Calculated properties

A (0 0 1)-oriented surface of TaVNi (Amm2) (spin polarization neglected) was studied in r2SCAN, where its surface energy equals 2.88 J/m².
A (0 0 1)-oriented surface of Rh2Pd13 (P-1) (film 7.6 angstroms in thickness) was studied in PBEsol, where its surface energy equals 2.37 J/m².
A (0 1 0)-oriented surface of MgCuZn (Imma) was studied in r2SCAN, where its surface energy equals 1.43 J/m².
The (110) surface of pyrochlore La2Hf2O7 (Fd-3m) was studied in r2SCAN, where its surface energy equals 1.42 J/m².
A (0 0 1)-oriented surface of NbNiAg (P4/nmm) (spin polarization neglected) was studied in r2SCAN, where its surface energy equals 1.07 J/m².
Within r2SCAN, a (11-26)-oriented surface of LiNbO3-type ZnSnO3 (R3c) (remark: may be polar) is found to have a surface energy of 1.64 J/m².
The (041) surface of ScNiB4 (Pbam) (no spin) was studied in r2SCAN, where its surface energy equals 2.01 J/m².
Within r2SCAN, a (10-10)-oriented surface of Ag2Ga (P-62m) (outermost layer half a layer of Ag2Ga, subsurface Ag) is found to have a surface energy of 0.94 J/m².
A (11-21)-oriented surface of TaCuSi (P-62m) was studied in r2SCAN, where its surface energy equals 1.90 J/m².
A (01-12)-oriented surface of K4Li3Tl2Ga3F18 (P-3m1) was studied in r2SCAN, where its surface energy equals 0.45 J/m².
Within r2SCAN, the (10-12) surface of Sr10O(PO4)6 (P3) (remark: perhaps lowered by a distortion) is found to have a surface energy of 0.81 J/m².
A (1 0 2)-oriented surface of PbCl2-type CaF2 was studied in r²SCAN+rVV10, where its surface energy equals 0.89 J/m². When CaF2 (fluorite, Fm-3m) is measured, the surface energy is 0.45 J/m² (controlled cleavage).